Computed values

Ba5Re3O15F in P63cm by hybrid DFT (HSE06) => calculated least direct gap 4.13 eV, calculated band gap with spin-orbit coupling 4.04 eV, calculated least direct gap with spin-orbit coupling 4.10 eV